DFT results

V2Mo2Al3 [#166]
functional: DFT (r2SCAN)
absorption cross section per unit volume of a small sphere in water from 400 to 700 nm: 11 μm²/μm³
absorption cross section per unit volume of a small sphere in water from 700 to 1350 nm: 3.7 μm²/μm³

RhPdZn4 [#12]
functional: DFT (r2SCAN)
absorption cross section per unit volume of a small sphere in water from 400 to 700 nm: 20 μm²/μm³
absorption cross section per unit volume of a small sphere in water from 700 to 1350 nm: 5.2 μm²/μm³

Ra2CaC6O6N6 [#148]
functional: hybrid DFT (HSE06)
theoretical min. direct gap: 6.11 eV
theoretical band gap in the presence of spin-orbit coupling: 6.06 eV
theoretical min. direct gap (incl. SOC): 6.11 eV

Ni2ZnAl2 [#164]
functional: DFT (r2SCAN)
absorption cross section per unit volume of a small sphere in water from 400 to 700 nm: 22 μm²/μm³
absorption cross section per unit volume of a small sphere in water from 700 to 1350 nm: 6.5 μm²/μm³

ZrAlC2 [#123]
functional: DFT (r2SCAN)
crystal density: 5.047 g/cm3
mean NN distance: 2.222 angstrom
lattice parameter a: 3.245 angstrom
lattice parameter c: 4.445 angstrom
average nearest-neighbor distance at the 6-coordinate Zr site: 2.270 angstrom

Pd3B (010) [Pnma] on a Ta3N5 (001) [Cmcm] substrate
functional: r2SCAN+rVV10
d_min (film–substrate): 2.12 angstrom
interface dipole: 0.57 eV

Sr2NF [R3m]
functional: DFT (r2SCAN)
2p orbital population per N atom (occupied states): 4.9
occupied N 2p band centre relative to the VBM: -0.36 eV
2p orbital population per F atom (occupied states): 5.8
occupied F 2p band centre relative to the VBM: -5.79 eV

SrHgRuO5 [#176]
functional: r2SCAN shifted to the HSE06 gap
refractive index n (λ → ∞): 2.24
ε_∞: 5.02
n at 589 nm: 2.39
birefringence in the long-wavelength limit: 0.069
Δn(589 nm): 0.142
energy at which direct absorption first reaches 1 per micrometre: 2.51 eV

TiNiPt2 [#123]
functional: DFT (r2SCAN)
average interband ε₂ between 800 and 2500 nm: 30

YLuN2 [#164], +2.4% (0001) biaxial strain
functional: DFT-PBEsol
strain energy: 18.55 meV per atom
direction-averaged in-plane stress σ_ip (positive for tension): 8.890 GPa

MgZnCoF6 [#163]
functional: hybrid DFT (HSE06)
theoretical min. direct gap: 5.26 eV

Sr2Ir3AgGa4 [#115]
functional: DFT (r2SCAN)
imaginary part of the dielectric constant due to interband transitions at 3 eV: 9.0
imaginary part of the dielectric constant due to interband transitions at 5 eV: 4.2

Sr2CoScO5 [#4]
functional: r2SCAN+U
elastic stiffness constant C11: 218 GPa
elastic stiffness constant C12: 47.5 GPa
elastic stiffness constant C13: 44.0 GPa
elastic stiffness constant C22: 121 GPa
elastic stiffness constant C23: 71.2 GPa
elastic stiffness constant C33: 85.5 GPa

HfTaC [#156]
functional: DFT (r2SCAN)
g(E_F): 0.77 per eV per atom

Bi2Te3 [#160]
functional: r2SCAN with spin–orbit coupling
remark: The undoped crystal's own electrons and holes change the coefficient by 10 μV/K or more up to 10¹⁸ per cm³ at 300 K, up to 10²⁰ at 600 K and up to 10²⁰ at 900 K, and the second set's often at heavier doping and lower temperature too. Those values, of which some even have their sign reversed, hang on the gap, and on giving electrons and holes the same relaxation time. r2SCAN usually makes a gap too narrow. HSE06 gives these bands a gap of 0.25 eV
relaxation-time-normalized electrical conductivity of the undoped crystal at 300 K: 0.053 ×10¹⁸ per Ω m s
relaxation-time-normalized electrical conductivity of the undoped crystal at 600 K: 1.1 ×10¹⁸ per Ω m s
relaxation-time-normalized electrical conductivity of the undoped crystal at 900 K: 3.6 ×10¹⁸ per Ω m s

ScSeCl, neutral Cl-on-Se antisite (ClSe) in a sheet, 36-atom simulation cell
functional: hybrid DFT (HSE06)
remark: doubtful
WF: 4.28 eV